Simulation summary

- alpha-Zn2V2O7 in C2/c, interstitial Zn: r2SCAN with HSE06 band edges (remark: further charges may be stable) emission bandwidth at room temperature for hole capture by a center of charge +1 0.60 eV
- rock-salt HLi, Cu(Li) center: r2SCAN with HSE06 band edges emission linewidth at room temperature for electron capture by the +1 charge state 0.79 eV
- AgBi4F13 in I-4, Bi(Ag) center: r2SCAN with HSE06 band edges (remark: further charges may be stable) emission bandwidth at room temperature for hole capture by a center of charge +1 0.75 eV
- AlB3Ba3O9 in R-3, B(Al) center, site 3a at 0 0 0: r2SCAN with HSE06 band edges (remark: further charges may be stable) emission bandwidth at room temperature for hole capture by a center of charge -1 1.00 eV
- 6H-CSi, V(C) center, site 2b at 1/3 2/3 0.04: DD-RSH-CAM (remark: further charges may be stable) emission bandwidth at room temperature for hole capture by a center of charge +1 0.50 eV
- Se2Si in P21/c, Se(Si) center, site 4e at 0.34 0.15 0.72: r2SCAN+rVV10 with HSE06 band edges emission bandwidth at room temperature for hole capture by a center of charge -1 0.46 eV
- BiScTe3 in R3m, vanadium on the Sc site: r2SCAN+rVV10 with HSE06 band edges emission linewidth at room temperature for electron capture by the 0 charge state 0.21 eV
- In2P4SnZn in I-42m, O(P) center: r2SCAN with HSE06 band edges emission bandwidth at room temperature for hole capture by a center of charge -1 0.28 eV
- 3R-S2W in R3m, F(S) center, site 3a at 0 0 0.42: r2SCAN+rVV10 with HSE06 band edges emission linewidth at room temperature for electron capture by the +1 charge state 0.33 eV
- In2Se4Sr in Fddd, Sr(In) center, site 32h at 0.09 0.0 0.95: r2SCAN+rVV10 with HSE06 band edges (remark: further charges may be stable) emission linewidth at room temperature for electron capture by the 0 charge state 0.41 eV
- S3Sr2Zn in Pnma, Li(Sr) center, site 4c at 0.24 0.25 0.96: r2SCAN with HSE06 band edges (remark: further charges may be stable) emission linewidth at room temperature for electron capture by the 0 charge state 0.45 eV
- Sr5P8 in C2/m, C on P's site, site 4i at 0.29 0 0.74: r2SCAN+rVV10 with HSE06 band edges emission linewidth at room temperature for electron capture by the 0 charge state 0.40 eV
- ordered In0.5Al0.5P in I-42d, P(Al) center: r2SCAN with HSE06 band edges emission bandwidth at room temperature for hole capture by a center of charge +1 0.30 eV
- Bi7Ta3O18 in P1, F on O's site, site 1a at 0.32 0.47 0.93: r2SCAN with HSE06 band edges emission bandwidth at room temperature for hole capture by a center of charge 0 0.65 eV
- Rb3Ac2BiS6 in C2/m, Ni on Bi's site: r2SCAN+rVV10 with HSE06 band edges emission bandwidth at room temperature for hole capture by a center of charge -2 0.46 eV
- brannerite-type MgO6V2, Mo(V) center: r2SCAN with HSE06 band edges emission bandwidth at room temperature for hole capture by a center of charge 0 0.48 eV